Calculated properties

r2SCAN+D3(BJ) run on Cd2Al2S2Se3 (P-3m1, #164) finished: volume per atom = 23.1 A^3/atom
PBEsol run on Mg2Ag6In (P42/mnm, #136) finished: volume per atom = 17.5 A^3/atom